Simulation summary

Q: What does r2SCAN+U give for F6KNpRb2 (P21/c)?
A: The E_hull is 48 meV/atom and the theoretical density is 4.43 g/cc.

Q: What does r2SCAN+U+rVV10 give for Br5CdMnTl (C2/c)?
A: The E_hull is 71 meV/atom, the theoretical density is 5.02 g/cc and the formation energy with SOC is -1.021 eV/atom.